Compound; Space group; Functional; Result
RaAu2O4; I4_1/a; r2SCAN + SOC; bandgap (r2SCAN, SOC included) 1.76 eV
cubic Pb2MgWO6; -; DFT-r2SCAN; "bulk modulus divided by modulus of rigidity 2.04; longitudinal sound velocity 5.08 km s⁻¹; transverse acoustic velocity 2.76 km s⁻¹; average speed of sound 3.08 km s⁻¹; characteristic Debye temperature Θ 394 K; minimum phonon thermal conductivity 1.1 W/(m·K)"
PdCrGeO6; P42nm; r2SCAN and PBEsol+U; "maximum TSM electromechanical coupling k² 0.1 %; max. e31,f (clamped film) 0.15 C m⁻²; largest piezoelectric energy harvesting (PEH) figure of merit 0.11 GPa"
TlPbI3; Cmcm; r2SCAN + SOC; σ/τ (undoped, 900 K) 0.00017 ×10¹⁸ per Ω m s